Y5Si2Te2 (Cmce) | r2SCAN+rVV10 | shear modulus 39.0 GPa | E 97.4 GPa | Poisson's coefficient ν 0.25 | crystal density 5.46 g/cc | bulk modulus of elasticity 64.0 GPa | universal anisotropy index A^U 0.30